DFT results

## Mn<sub>5</sub>Cl<sub>6</sub> [P-31m, #162]
r²SCAN results
density: 2.15 g/cm3
decomposition energy (negative if stable): 402 meV/atom
crystal binding energy relative to isolated atoms: 3.10 eV atom⁻¹

## ScP2 [P6/mmm]
r²SCAN results
density: 3.552 g/cm3
average nearest-neighbor distance: 2.534 Å
cell length a: 4.050 Å
lattice parameter c: 3.519 Å
mean distance between the phosphorus site and the 3 closest atoms: 2.338 Å

## Ra2FeGeO6 [Pmc21]
r2SCAN+U results
density: 6.78 g/cm3
decomposition energy (negative if stable): 85 meV/atom

## Ba<sub>3</sub>Cu<sub>2</sub>Ag<sub>4</sub>Ge<sub>6</sub> [I4/mmm, #139]
r²SCAN results
density: 7.10 g/cm3
crystal binding energy relative to isolated atoms: 3.59 eV atom⁻¹
density of states at the Fermi level: 0.365 per eV per atom

## Ag<sub>5</sub>Lu<sub>2</sub>O<sub>6</sub> [P-31m, #162]
r²SCAN results
density: 8.59 g/cm3
decomposition energy (negative if stable): 32 meV/atom
crystal binding energy relative to isolated atoms: 4.63 eV atom⁻¹
density of states at the Fermi level: 0.40 per eV per atom

## CsK<sub>2</sub>As<sub>7</sub> [Cc, #9]
r²SCAN results
density: 3.57 g/cm3
crystal binding energy relative to isolated atoms: 2.72 eV atom⁻¹

## ScNbS<sub>2</sub>Br<sub>5</sub> [C2/m, #12]
r2SCAN+D4 results
density: 4.02 g/cm3
decomposition energy (negative if stable): 3 meV/atom

## In<sub>3</sub>Sn [P4/mmm, #123]
r²SCAN results
density: 7.24 g/cm3
crystal binding energy relative to isolated atoms: 2.56 eV atom⁻¹
density of states at the Fermi level: 0.47 per eV per atom

## chalcopyrite AISe [I-42d, #122]
r2SCAN+rVV10 results
density: 5.72 g/cm3
decomposition energy (negative if stable): -18 meV/atom
crystal binding energy relative to isolated atoms: 3.30 eV atom⁻¹
measured: density 5.81 g/cm³ (chalcopyrite, X-ray), cohesive energy 3.122 eV per atom (mass spectrometry)

## KNaCa<sub>3</sub>Sn<sub>2</sub> [R3m, #160]
r²SCAN results
density: 3.01 g/cm3
decomposition energy (negative if stable): 37 meV/atom
crystal binding energy relative to isolated atoms: 2.62 eV atom⁻¹

## FeOF (iron(III) oxyfluoride) [Pmmn, #59]
r2SCAN+rVV10 results
density: 4.63 g/cm3
decomposition energy (negative if stable): 81 meV/atom
crystal binding energy relative to isolated atoms: 4.95 eV atom⁻¹
measured: FeOF (rutile, P42/mnm): density 4.55 g/cm³ (single crystal, X-ray density, X-ray cell)

## Y<sub>2</sub>B<sub>3</sub>C<sub>5</sub> [Amm2, #38]
PBE results
density: 4.45 g/cm3
decomposition energy (negative if stable): 123 meV/atom
crystal binding energy relative to isolated atoms: 6.90 eV atom⁻¹
density of states at the Fermi level: 0.20 per eV per atom

## Ti<sub>2</sub>VS<sub>4</sub> [C2/m, #12]
r2SCAN+D4 results
density: 3.87 g/cm3
decomposition energy (negative if stable): -16 meV/atom
density of states at the Fermi level: 0.30 per eV per atom

## inverse spinel nickel(II) aluminate [Imma, #74]
PBE results
density: 4.39 g/cm3
decomposition energy (negative if stable): 66 meV/atom
crystal binding energy relative to isolated atoms: 5.74 eV atom⁻¹
measured: NiAl2O4 (spinel, Fd-3m): density 4.52 g/cm³ (X-ray density)

## MgBe2As2 [P-3m1]
r²SCAN results
density: 4.02 g/cm3
crystal binding energy relative to isolated atoms: 3.45 eV atom⁻¹

## La<sub>2</sub>MgSn<sub>2</sub> [P4/mbm, #127]
PBE results
density: 5.90 g/cm3
decomposition energy (negative if stable): -4 meV/atom
crystal binding energy relative to isolated atoms: 3.96 eV atom⁻¹
density of states at the Fermi level: 0.52 per eV per atom

## B1 cadmium(II) selenide
PBEsol results
density: 7.104 g/cm3
average nearest-neighbor distance: 2.818 Å
cell length a: 5.635 Å
minimum nearest-neighbour distance for Cd: 2.818 Å
measured: CdSe (cadmoselite, P63mc): density 5.6738 g/cm³ (X-ray density)

## Cu<sub>2</sub>MoRu [P4/mmm, #123]
PBEsol results
density: 10.41 g/cm3
average nearest-neighbor distance: 2.555 Å
cell length a: 2.555 Å
lattice parameter c: 7.917 Å
mean distance between the copper site and the 14 closest atoms: 2.778 Å

## Rb2Li4Zn2Te7 [P2/m]
r2SCAN+rVV10 results
density: 4.54 g/cm3
decomposition energy (negative if stable): 47 meV/atom
crystal binding energy relative to isolated atoms: 2.80 eV atom⁻¹

## YF<sub>3</sub> (yttrium(III) fluoride) [I-4, #82]
r²SCAN results
density: 4.98 g/cm3
decomposition energy (negative if stable): 94 meV/atom
crystal binding energy relative to isolated atoms: 6.08 eV atom⁻¹
measured: YF3 (Pnma): cohesive energy 6.14 eV per atom (heats of formation); YF3 (orthorhombic, Pnma): density 5 g/cm³

## Tl3Mg2F7 [Cmmm]
r²SCAN results
density: 7.16 g/cm3
decomposition energy (negative if stable): 8 meV/atom
crystal binding energy relative to isolated atoms: 4.19 eV atom⁻¹

## AgFeOF<sub>2</sub> [F222, #22]
r2SCAN+U results
density: 5.33 g/cm3

## Na2PtF6 [P321]
r²SCAN results
density: 4.62 g/cm3
decomposition energy (negative if stable): -164 meV/atom
crystal binding energy relative to isolated atoms: 3.76 eV atom⁻¹

## WMo<sub>2</sub>Si<sub>6</sub> [Fmmm, #69], spin polarization neglected
r²SCAN results
density: 7.51 g/cm3
crystal binding energy relative to isolated atoms: 5.67 eV atom⁻¹
density of states at the Fermi level: 0.066 per eV per atom

## BaZnCrO<sub>4</sub> [P6<sub>3</sub>, #173]
PBE results
density: 4.60 g/cm3
decomposition energy (negative if stable): 91 meV/atom
crystal binding energy relative to isolated atoms: 4.85 eV atom⁻¹

## UIrGe [Pnma, #62]
r²SCAN results
density: 14.63 g/cm3
decomposition energy (negative if stable): -104 meV/atom
crystal binding energy relative to isolated atoms: 6.25 eV atom⁻¹
density of states at the Fermi level: 0.49 per eV per atom

## (POCl<sub>3</sub>)(Cl<sub>2</sub>) [P1, #1]
r2SCAN+D4 results
density: 1.83 g/cm3

## NbMn<sub>2</sub>Fe<sub>4</sub>Ga<sub>6</sub> [Immm, #71]
r²SCAN results
density: 7.84 g/cm3
decomposition energy (negative if stable): 49 meV/atom
crystal binding energy relative to isolated atoms: 3.91 eV atom⁻¹
density of states at the Fermi level: 0.33 per eV per atom

## Ca<sub>2</sub>Ir<sub>2</sub>Ge [Immm, #71]
PBE results
density: 8.56 g/cm3
decomposition energy (negative if stable): 62 meV/atom
crystal binding energy relative to isolated atoms: 5.01 eV atom⁻¹
density of states at the Fermi level: 0.58 per eV per atom

## NaLuO2 [R-3m]
r2SCAN+rVV10 results
density: 7.41 g/cm3
decomposition energy (negative if stable): -144 meV/atom
crystal binding energy relative to isolated atoms: 5.97 eV atom⁻¹

## 4H-plumbous iodide
r2SCAN+rVV10 results
density: 6.01 g/cm3
decomposition energy (negative if stable): -732 meV/atom
crystal binding energy relative to isolated atoms: 2.74 eV atom⁻¹
measured: PbI2 (2H, P-3m1): density 6.16 g/cm³; PbI2 (P-3m1): cohesive energy 2.019 eV per atom

## K<sub>4</sub>Ta<sub>4</sub>Si<sub>3</sub>O<sub>18</sub> [P-43m, #215]
r²SCAN results
density: 5.23 g/cm3
decomposition energy (negative if stable): 96 meV/atom
crystal binding energy relative to isolated atoms: 6.35 eV atom⁻¹